Pt₂ZnGa₂(1 0 0) slab (space group P4/mbm), 10.4 Å film
functional: DFT (PBEsol)
density of states N(E) averaged over approximately EF ± 0.2 eV: 0.446 states/eV per atom

In₃S₄ (space group Cmmm)
functional: DFT-LDA
density of states N(E) averaged over approximately EF ± 0.2 eV: 0.132 states/eV per atom
G_Hill: 35.14 GPa
isotropic Young's modulus in the Voigt–Reuss–Hill (VRH) scheme: 88.02 GPa
isotropic Poisson ratio (VRH): 0.253
longitudinal wave velocity of the polycrystalline aggregate: 4.562 km s⁻¹
transverse wave speed cT in a polycrystalline solid: 2.625 km s⁻¹

CrFePt₆ (space group P4/mmm)
functional: DFT-LDA
density of states N(E) averaged over approximately EF ± 0.2 eV: 1.389 states/eV per atom
DOS spin polarization near EF: 15.00 %
largest local spin magnetic moment μ_spin: 3.045 μB

Ba₂RuRhGe₂ (space group P-4m2), +1% uniaxial strain along [100]
functional: SCAN+rVV10
density of states N(E) averaged over approximately EF ± 0.2 eV: 0.551 states/eV per atom
strain energy: 0.753 meV per atom
longitudinal stress in uniaxial tension (+) or compression (−): 1.197 GPa